First-principles data

Formula, Symmetry, Functional, Result
AlN, P6̄m2, DFT-PBEsol, volume of the conventional unit cell 17.78 Å³; number of formula units Z 1
Ag₃F₁₂LaY₂, P3, DFT-r2SCAN, unit-cell volume 241.9 Å³; number of atoms in the cell 18
Cu2Mn3O8, C2/m, DFT-HSE06, unit cell volume 261.0 Å³; number of formula units Z 2
ordered Sn₀.₃₇₅Si₀.₁₂₅Ge₀.₅, P4̄3m, r2SCAN+SOC, cell volume (8 atoms) 213.5 Å³
CCu₃Se, Pmmm, DFT (LDA), conventional cell volume (Z = 1) 64.15 Å³
Al₄SSe₃, P3m1, PBE+D3(BJ), volume of the unit cell 189.9 Å³; number of formula units Z 1
NbPt₂, Immm, r2SCAN+SOC, cell volume (Z = 2) 94.76 Å³
FeSb₂, Pnnm, DFT-r2SCAN, cell volume (Z = 2) 118.9 Å³
CrMnSi₂, Pmn2₁, PET-OMat-S (machine-learned potential), unit cell volume (8 atoms) 95.01 Å³
Al₃Au₇, C2/m, DFT-HSE06, cell volume V 340.9 Å³; number of formula units Z 2
Au₈TiZr, P4/m, EAM (force field), unit-cell volume 181.1 Å³; number of formula units Z 1
C₁₀H₁₁F₄N₃O₆, C2, r2SCAN+rVV10, unit cell volume 1236 Å³; number of atoms in the cell 136; volume per atom 9.090 Å³